First-principles data

In2Mg2CaSr (P-3m1, trigonal) by r2SCAN meta-GGA → unit-cell volume 174.8 Å³, number of formula units Z 1, volume per atom 29.13 Å³